K2MnU2Se6 (space group C2/m) by r2SCAN+rVV10 → unit cell volume (Z = 2) 664.2 Å³
CsMnAs (space group P4/nmm) by rVV10 (remark: not the ground state) → unit cell volume 189.2 Å³, number of formula units Z 2
HfNiGe (space group P2₁/m) by PET-OMat-S (machine-learned potential) → unit cell volume 276.9 Å³, number of atoms in the cell 18
TiNb₃Mo₂Al₄ (space group P1) by r2SCAN meta-GGA → unit cell volume 162.7 Å³, number of atoms in the cell 10